First-principles data

Task: estimate the r2SCAN result for monoclinic LaAuO2 (P2/c).
Answer: unit cell volume 145.9 Å³, number of atoms in the cell 8 and volume per atom 18.24 Å³

Q: What does HSE06 give for rhombohedral In5Al3P4Sb4 (R3m)?
A: The unit cell volume (hexagonal axes, 48 atoms) is 1346 Å³.

Task: estimate the PBEsol result for rhombohedral Mg2TiSnO6 (R3).
Answer: unit cell volume (hexagonal axes, 30 atoms) 323.3 Å³ and volume per atom 10.78 Å³

Task: estimate the r2SCAN result for Y2Ni15Zn2 (R-3m).
Answer: unit cell volume (hexagonal axes, 57 atoms) 711.4 Å³

Task: estimate the HSE06 result for monoclinic MgCd3Zn2Te5S (Cm).
Answer: unit cell volume (Z = 2) 744.8 Å³

Task: estimate the PBEsol result for trigonal NbZr2N3 (P-3m1).
Answer: unit cell volume 68.01 Å³, number of formula units Z 1 and volume per atom 11.33 Å³

Q: What does r2SCAN+rVV10 give for monoclinic C6H4Cl3N (P2_1)?
A: The unit cell volume (Z = 4) is 711.2 Å³ and the volume per atom is 12.70 Å³.

Q: What does r2SCAN+SOC give for Li2MgGeS4 (I-4)?
A: The unit cell volume is 334.6 Å³ and the number of formula units Z is 2.

Task: estimate the HSE06 result for orthorhombic KNaAu2Te2 (Amm2).
Answer: unit cell volume 419.8 Å³, number of formula units Z 2 and volume per atom 34.99 Å³

Task: estimate the r2SCAN result for Tb2Co2Ni15 (R-3m).
Answer: unit cell volume (hexagonal axes) 700.5 Å³ and number of atoms in the cell 57

Q: What does PET-OMat-S (machine-learned potential) give for rhombohedral In4GaP2As3 (R3m)?
A: The unit cell volume (hexagonal axes, 30 atoms) is 817.0 Å³.

Q: What does PBEsol give for hexagonal Fe6PbBi (P-6m2)?
A: The unit cell volume (Z = 1) is 117.0 Å³.